We ran DFT (r2SCAN) on W5NiIr4 (P4/mmm) and found that its tungsten 5d density of states at the Fermi energy per eV per tungsten atom is 0.53, its nickel 3d density of states at the Fermi energy per eV per nickel atom is 0.89 and its iridium 5d density of states at the Fermi energy per eV per iridium atom is 0.30.
We ran DFT (r2SCAN) on Sc3AlO (P63/mmc) and found that its scandium 3d density of states at the Fermi energy per eV per scandium atom is 0.77, its aluminum 3p density of states at the Fermi energy per eV per aluminum atom is 0.14 and its oxygen 2p density of states at the Fermi energy per eV per oxygen atom is 0.056.
We ran DFT (r2SCAN) on ScZrNi2Al4 (Amm2) and found that its scandium 3d density of states at the Fermi energy per eV per scandium atom is 0.35, its zirconium 4d density of states at the Fermi energy per eV per zirconium atom is 0.59, its nickel 3d density of states at the Fermi energy per eV per nickel atom is 0.19 and its aluminum 3p density of states at the Fermi energy per eV per aluminum atom is 0.12.
We ran DFT (r2SCAN) on Ga₃OsSc₄ (P4/mmm, #123) and found that its scandium 3d density of states at the Fermi energy per eV per scandium atom is 0.46, its osmium 5d density of states at the Fermi energy per eV per osmium atom is 0.094, its gallium 4s density of states at the Fermi energy per eV per gallium atom is 0.032 and its gallium 4p density of states at the Fermi energy per eV per gallium atom is 0.17.
When VNi6Zn (P4/mmm) is calculated with DFT (r2SCAN), the vanadium 3d density of states at the Fermi energy per eV per vanadium atom is 0.36, the nickel 3d density of states at the Fermi energy per eV per nickel atom is 0.68 and the zinc 3d density of states at the Fermi energy per eV per zinc atom is 0.008.
We ran DFT (r2SCAN) on Fe₂BaSi₂ (I4/mmm, #139) and found that its barium 5d density of states at the Fermi energy per eV per barium atom is 0.17, its iron 3d density of states at the Fermi energy per eV per iron atom is 0.65 and its silicon 3p density of states at the Fermi energy per eV per silicon atom is 0.12.
When PdRh₂CaC (P4/mmm, #123) is calculated with DFT (r2SCAN), the calcium 3d density of states at the Fermi energy per eV per calcium atom is 0.064, the rhodium 4d density of states at the Fermi energy per eV per rhodium atom is 0.14, the palladium 4d density of states at the Fermi energy per eV per palladium atom is 0.17 and the carbon 2p density of states at the Fermi energy per eV per carbon atom is 0.18.
When Al₂PtIrMn₂Ti₂ (P4̄m2, #115) is calculated with DFT (r2SCAN), the titanium 3d density of states at the Fermi energy per eV per titanium atom is 0.41, the manganese 3d density of states at the Fermi energy per eV per manganese atom is 0.72, the iridium 5d density of states at the Fermi energy per eV per iridium atom is 0.16, the platinum 5d density of states at the Fermi energy per eV per platinum atom is 0.11 and the aluminum 3p density of states at the Fermi energy per eV per aluminum atom is 0.090.